SmPdGe (space group #62); DFT (r2SCAN) (remark: 4f moments left out); magnetization M 0.00 μ_B/atom
Fe3Ir (space group #10); DFT (r2SCAN); magnetization M 2.38 μ_B/atom
Ca3MgH2 (space group #63); DFT (r2SCAN); magnetization M 0.00 μ_B/atom
TiTa2O6 (space group C2/m); r2SCAN+U; magnetization M 0.00 μ_B/atom